Calculated properties

Crystal	Method	Remark	Result
amorphous Ba37Zr32La31 oxide	r2SCAN+rVV10	a learned potential made the glass	average Z*(Ba) 2.74 e; average Z*(La) 4.00 e; average Z*(O) -2.52 e; average Z*(Zr) 4.57 e
melt-quenched amorphous Si₂₀.₂Al₁₂.₉Hf₇.₃O₂₉.₈N₂₉.₈	r2SCAN+rVV10	a learned potential made the glass	average Z*(Al) 2.80 e; average Z*(Hf) 4.40 e; average Z*(N) -2.43 e; average Z*(O) -2.05 e; average Z*(Si) 3.23 e
amorphous Ti91Ta9 oxide	r2SCAN+rVV10	a learned potential made the glass	average Z*(O) -2.68 e; average Z*(Ta) 6.68 e; average Z*(Ti) 5.39 e
amorphous In56Zn44 oxide	r2SCAN+rVV10	a learned potential made the glass	average Z*(In) 3.19 e; average Z*(O) -2.12 e; average Z*(Zn) 2.12 e
melt-quenched amorphous Si₃₁.₂B₉.₉O₂₂.₄N₃₆.₅	r2SCAN+rVV10	a learned potential made the glass	average Z*(B) 2.04 e; average Z*(N) -2.18 e; average Z*(O) -1.86 e; average Z*(Si) 3.26 e
melt-quenched amorphous Se-Ge-Te-P (20 at.% Ge, 18 at.% Te and 10 at.% P, balance Se)	r2SCAN+rVV10	a learned potential made the glass	average Z*(Ge) 2.42 e; average Z*(P) 0.92 e; average Z*(Se) -1.15 e; average Z*(Te) 0.20 e
melt-quenched amorphous Se-Ge (9 at.% Ge, balance Se)	r2SCAN+rVV10	a learned potential made the glass	average Z*(Ge) 2.38 e; average Z*(Se) -0.24 e
melt-quenched amorphous B₁₈.₅Si₁₈.₅O₅₉.₉N₃.₂	r2SCAN+rVV10	a learned potential made the glass	average Z*(B) 2.19 e; average Z*(N) -1.78 e; average Z*(O) -1.57 e; average Z*(Si) 3.23 e